Computed values

With DFT (r2SCAN), we obtain for rhombohedral ClCsO3 in R3m, No. 160 (remark: signs depend on the cell's orientation) a Pockels tensor component r51 (electronic part) of 0.22 pm/V, a Pockels tensor component r13 (electronic part) of 0.19 pm/V, a Pockels tensor component r22 (electronic part) of -0.41 pm/V and a Pockels tensor component r33 (electronic part) of -0.52 pm/V.
Calculations on huntite C4CaMg3O12 with DFT (r2SCAN) (remark: signs depend on the cell's orientation) yield a Pockels tensor component r11 (electronic part) of -0.78 pm/V and a Pockels tensor component r41 (electronic part) of 0.00 pm/V.
Calculations on AgCd2AlS4 in I-42m with DFT (r2SCAN) (remark: signs depend on the cell's orientation) yield a Pockels tensor component r41 (electronic part) of 1.23 pm/V and a Pockels tensor component r63 (electronic part) of 1.19 pm/V.
With DFT (r2SCAN), we obtain for wurtzite-stannite CdCu2Se4Si (remark: signs depend on the cell's orientation) a Pockels tensor component r33 (electronic part) of 1.82 pm/V, a Pockels tensor component r23 (electronic part) of -0.59 pm/V, a Pockels tensor component r42 (electronic part) of -0.57 pm/V, a Pockels tensor component r13 (electronic part) of -0.62 pm/V and a Pockels tensor component r51 (electronic part) of -0.59 pm/V.
With DFT (r2SCAN), we obtain for Mg2InNbN4 in Pmn21 (remark: signs depend on the cell's orientation) a Pockels tensor component r51 (electronic part) of -0.89 pm/V, a Pockels tensor component r13 (electronic part) of -0.87 pm/V, a Pockels tensor component r23 (electronic part) of -0.89 pm/V, a Pockels tensor component r42 (electronic part) of -0.76 pm/V and a Pockels tensor component r33 (electronic part) of 0.58 pm/V.
Calculations on monoclinic SSe2 in C2, No. 5 with r2SCAN and r2SCAN+rVV10 (remark: signs depend on the cell's orientation) yield a Pockels tensor component r61 (electronic part) of -10.9 pm/V, a Pockels tensor component r12 (electronic part) of -9.45 pm/V, a Pockels tensor component r22 (electronic part) of 4.66 pm/V, a Pockels tensor component r43 (electronic part) of -1.60 pm/V, a Pockels tensor component r63 (electronic part) of -0.83 pm/V and a Pockels tensor component r32 (electronic part) of -0.89 pm/V.
Calculations on monoclinic CaLaO6SbSr in Pc, No. 7 with DFT (r2SCAN) (remark: signs depend on the cell's orientation) yield a Pockels tensor component r23 (electronic part) of -0.54 pm/V, a Pockels tensor component r42 (electronic part) of -0.55 pm/V, a Pockels tensor component r13 (electronic part) of 0.53 pm/V, a Pockels tensor component r51 (electronic part) of 0.55 pm/V, a Pockels tensor component r11 (electronic part) of 0.37 pm/V and a Pockels tensor component r31 (electronic part) of -0.24 pm/V.
Calculations on tetragonal ordered Mg0.5Hg0.5S in P-4m2, No. 115 with DFT (r2SCAN) (remark: signs depend on the cell's orientation) yield a Pockels tensor component r51 (electronic part) of 2.33 pm/V and a Pockels tensor component r13 (electronic part) of 2.18 pm/V.
With r2SCAN and r2SCAN+rVV10, we obtain for tetragonal ordered Mg0.25Zn0.75Te in I-42m, No. 121 (remark: signs depend on the cell's orientation) a Pockels tensor component r63 (electronic part) of 3.08 pm/V and a Pockels tensor component r41 (electronic part) of 3.09 pm/V.
With r2SCAN and r2SCAN+rVV10, we obtain for rhombohedral ordered In0.5Al0.5Sb in R3m, No. 160 (remark: signs depend on the cell's orientation) a Pockels tensor component r33 (electronic part) of -4.85 pm/V, a Pockels tensor component r22 (electronic part) of 3.21 pm/V, a Pockels tensor component r51 (electronic part) of 1.89 pm/V and a Pockels tensor component r13 (electronic part) of 1.90 pm/V.
Calculations on monoclinic AsGePZn in Cc, No. 9 with DFT (r2SCAN) (remark: signs depend on the cell's orientation) yield a Pockels tensor component r23 (electronic part) of -3.73 pm/V, a Pockels tensor component r13 (electronic part) of 3.74 pm/V, a Pockels tensor component r42 (electronic part) of -3.63 pm/V, a Pockels tensor component r51 (electronic part) of 3.61 pm/V, a Pockels tensor component r11 (electronic part) of -0.73 pm/V and a Pockels tensor component r21 (electronic part) of 0.12 pm/V.
Calculations on tetragonal AlBiCl4Te in I-4, No. 82 with r2SCAN and r2SCAN+rVV10 (remark: signs depend on the cell's orientation) yield a Pockels tensor component r13 (electronic part) of 0.48 pm/V, a Pockels tensor component r51 (electronic part) of 0.49 pm/V, a Pockels tensor component r41 (electronic part) of 0.12 pm/V and a Pockels tensor component r63 (electronic part) of 0.12 pm/V.
With DFT (r2SCAN), we obtain for tetragonal MoO8SiY2 in I-4, No. 82 (remark: signs depend on the cell's orientation) a Pockels tensor component r41 (electronic part) of -0.83 pm/V, a Pockels tensor component r63 (electronic part) of -0.76 pm/V, a Pockels tensor component r51 (electronic part) of 0.68 pm/V and a Pockels tensor component r13 (electronic part) of 0.63 pm/V.
Calculations on rhombohedral P2Se6Sn in R3, No. 146 with r2SCAN and r2SCAN+rVV10 (remark: signs depend on the cell's orientation) yield a Pockels tensor component r33 (electronic part) of 3.98 pm/V, a Pockels tensor component r22 (electronic part) of -2.37 pm/V, a Pockels tensor component r11 (electronic part) of -0.29 pm/V, a Pockels tensor component r51 (electronic part) of -0.14 pm/V, a Pockels tensor component r41 (electronic part) of 0.00 pm/V and a Pockels tensor component r13 (electronic part) of -0.09 pm/V.
With DFT (r2SCAN), we obtain for orthorhombic GaLiSe2 (remark: signs depend on the cell's orientation) a Pockels tensor component r33 (electronic part) of -2.75 pm/V, a Pockels tensor component r23 (electronic part) of 1.18 pm/V, a Pockels tensor component r51 (electronic part) of 1.22 pm/V, a Pockels tensor component r42 (electronic part) of 1.12 pm/V and a Pockels tensor component r13 (electronic part) of 1.22 pm/V.
Calculations on orthorhombic BCuSe2 in Pna21, No. 33 with DFT (r2SCAN) (remark: signs depend on the cell's orientation) yield a Pockels tensor component r13 (electronic part) of -0.39 pm/V, a Pockels tensor component r33 (electronic part) of 0.79 pm/V, a Pockels tensor component r51 (electronic part) of -0.38 pm/V, a Pockels tensor component r42 (electronic part) of -0.15 pm/V and a Pockels tensor component r23 (electronic part) of -0.17 pm/V.
With DFT (r2SCAN), we obtain for monoclinic BFKO4P in Cc, No. 9 (remark: signs depend on the cell's orientation) a Pockels tensor component r53 (electronic part) of 0.32 pm/V, a Pockels tensor component r31 (electronic part) of 0.34 pm/V, a Pockels tensor component r21 (electronic part) of -0.41 pm/V, a Pockels tensor component r62 (electronic part) of -0.41 pm/V, a Pockels tensor component r42 (electronic part) of 0.17 pm/V and a Pockels tensor component r11 (electronic part) of -0.15 pm/V.
Calculations on Sr2MgGe2O7 in P-421m with DFT (r2SCAN) (remark: signs depend on the cell's orientation) yield a Pockels tensor component r41 (electronic part) of -0.07 pm/V and a Pockels tensor component r63 (electronic part) of -0.07 pm/V.
With DFT (r2SCAN), we obtain for tetragonal O2SScY in P4mm, No. 99 (remark: signs depend on the cell's orientation) a Pockels tensor component r33 (electronic part) of -3.44 pm/V, a Pockels tensor component r51 (electronic part) of 1.22 pm/V and a Pockels tensor component r13 (electronic part) of 1.20 pm/V.
Calculations on orthorhombic Ba2Cu2O5 in Pna21, No. 33 with DFT (r2SCAN) (remark: signs depend on the cell's orientation) yield a Pockels tensor component r33 (electronic part) of 5.16 pm/V, a Pockels tensor component r23 (electronic part) of 0.15 pm/V, a Pockels tensor component r42 (electronic part) of 0.10 pm/V, a Pockels tensor component r51 (electronic part) of -0.04 pm/V and a Pockels tensor component r13 (electronic part) of -0.03 pm/V.
With DFT (r2SCAN), we obtain for BaSrMgTeO6 in F-43m (remark: signs depend on the cell's orientation) a Pockels tensor component r41 (electronic part) of 0.12 pm/V.
With DFT (r2SCAN), we obtain for rhombohedral CdCsN3O6 in R3, No. 146 (remark: signs depend on the cell's orientation) a Pockels tensor component r33 (electronic part) of 3.06 pm/V, a Pockels tensor component r11 (electronic part) of -0.25 pm/V, a Pockels tensor component r13 (electronic part) of 0.98 pm/V, a Pockels tensor component r41 (electronic part) of 0.00 pm/V, a Pockels tensor component r51 (electronic part) of 0.98 pm/V and a Pockels tensor component r22 (electronic part) of 0.18 pm/V.
With r2SCAN and r2SCAN+rVV10, we obtain for rhombohedral AsSe3Tl3 in R3m, No. 160 (remark: signs depend on the cell's orientation) a Pockels tensor component r51 (electronic part) of 2.45 pm/V, a Pockels tensor component r33 (electronic part) of 1.98 pm/V, a Pockels tensor component r13 (electronic part) of 2.14 pm/V and a Pockels tensor component r22 (electronic part) of 0.64 pm/V.
Calculations on cubic AuBaSbSr in F-43m, No. 216 with r2SCAN and r2SCAN+rVV10 (remark: signs depend on the cell's orientation) yield a Pockels tensor component r41 (electronic part) of 0.93 pm/V.